Calculated properties

| Compound | Space group | Case | Functional | Result |
|---|---|---|---|---|
| NiCu | Pnma | - | r2SCAN | magnetic moment 0.26 μ_B/atom |
| full-Heusler MnNi₂Sb | - | -1% uniaxial strain parallel to [001] | PBEsol | density of states within about 0.2 eV of the Fermi energy 0.550 states/eV per atom; average vF 4.529 10⁵ m/s; spin polarisation near the Fermi level -10.94 %; maximum atom-resolved spin moment 3.492 μ_B; elastic strain energy -0.147 meV atom⁻¹; σ (uniaxial, tension positive) 0.162 GPa |
| NaAcPb₂S₄ | I4/mmm | - | PBEsol | reciprocal of the direction-averaged inverse hole effective mass 0.134 m₀; shear modulus (VRH average) 27.58 GPa; VRH Young's modulus 70.77 GPa; elastic stiffness coefficient c11 138.9 GPa; elastic stiffness coefficient c12 19.17 GPa; elastic stiffness coefficient c13 18.05 GPa |
| Rb2Hf3OF12 | R-3m | - | r2SCAN shifted to the HSE06 gap | direct absorption edge (α = 1 μm⁻¹) 8.42 eV; calculated energy difference ΔE (absorption onset minus band gap) 0.01 eV; direct absorption edge (α = 10 μm⁻¹) 8.42 eV; direct absorption coefficient at 589 nm 0.00 per μm; maximum theoretical PV efficiency for a 0.5-micrometer-thick absorber (direct absorption only) 0.0 % |
| marcasite ruthenium diphosphide | - | holes | HSE06+SOC | Seebeck coefficient at 900 K and a carrier concentration of 1e+18 cm⁻³ 642 uV/K; Seebeck coefficient at 900 K and a carrier concentration of 1e+19 cm⁻³ 478 uV/K; Seebeck coefficient at 900 K and a carrier concentration of 1e+20 cm⁻³ 286 uV/K; Seebeck coefficient at 900 K and a carrier concentration of 1e+21 cm⁻³ 138 uV/K |
| ZnCr5S8 | I-4m2 | - | r2SCAN | magnetic moment 1.14 μ_B/atom |
| C₂₀H₁₈I₄N₄O₂ | P1̄ | - | r2SCAN+rVV10 | density of states effective mass for electrons 1.4 m₀; effective DOS Nc (T = 300 K) 4.1e+19 cm⁻³; energy distance from the lowest conduction band to the next 0.05 eV; effective mass of holes 0.18 m₀; m*_DOS,h 1.5 m₀; NV (300 K) 4.7e+19 cm⁻³ |
| Cs₂SiTe₃ | C2/m | - | PBEsol | ρ_calc 4.31 g/cm3; ΔE vs. competing phases 3 meV atom⁻¹ |
| cubic NdZn(100) on top of cubic TiN(100) | - | - | r2SCAN+rVV10 | work of interfacial separation 1.60 J/m²; minimum interfacial distance 2.52 Å; work function difference (NdZn minus TiN) 0.0823 eV |
| Na₃AgF₇ | Cm | - | HSE06 | calculated lowest direct bandgap 1.22 eV |
| KCrSnSe4 | Pm | - | r2SCAN+rVV10 | density of states effective mass for electrons 0.77 m₀; effective DOS Nc (T = 300 K) 1.7e+19 cm⁻³; energy separation to the next conduction band of the same spin 1.11 eV; effective mass of holes 0.94 m₀; m*_DOS,h 2.8 m₀; NV (300 K) 1.2e+20 cm⁻³ |
| sodium europium double molybdate | I4̄ | - | r2SCAN | elastic constant C11 141 GPa; elastic constant C12 58.9 GPa; elastic constant C13 44.8 GPa; elastic constant C33 123 GPa; elastic constant C44 31.4 GPa; elastic constant C66 44.5 GPa |
| Fe4GeP3 | Pm | - | r2SCAN | magnetic moment 0.00 μ_B/atom |
| Ca₈Mg₂Ag | C2/m | - | r2SCAN | mean Bader atomic volume of calcium 21.5 Å3; mean Bader atomic volume of magnesium 74.8 Å3; mean Bader atomic volume of silver 68.0 Å3 |
| Li₂H₆PtO₆ | P3̄ | point defect Pb_Li, 1 in every 6 substituted | r2SCAN+D3(BJ) | total spin magnetic moment of the cell 1 μ_B; maximum atom-resolved spin moment 0.196 μ_B |
| RhGa₂Al | Cmcm | - | r2SCAN | shear modulus of elasticity 49.8 GPa; Young modulus 131 GPa; Poisson's ratio ν 0.32; ρ_calc 7.40 g/cm3; bulk modulus under hydrostatic loading 106 GPa; universal anisotropic index 2.4 |